DFT results

AgIn in P4/mmm
functional: PET-OMat-S (machine-learned potential)
volume of the conventional unit cell: 42.08 Å³
number of formula units Z: 1
volume per atom: 21.04 Å³

Sn$_{4}$Se$_{3}$S in Pm$\bar{3}$m
functional: r2SCAN meta-GGA
unit cell volume (8 atoms): 210.7 Å³

PtPdGe in I$\bar{4}$m2
functional: PET-OMat-S (machine-learned potential)
cell volume (Z = 2): 102.0 Å³

W$_{3}$Te$_{4}$ in P6$_{3}$/m
functional: vdW-DF-cx
cell volume V: 329.1 Å³
number of formula units Z: 2